{"formula": "Li2NiGa", "sg": "F-43m", "xc": "DFT-r2SCAN", "resistivity at 300 K of a square wire 8 nm wide in r2SCAN [μΩ cm]": 19.1}